Computed values

Crystal	Symmetry	Method	Wavelength of the dip in R(λ) [nm]	Reflectance at the dip minimum [%]
Al4Zn7Ag	P-3m1	r2SCAN meta-GGA	420	80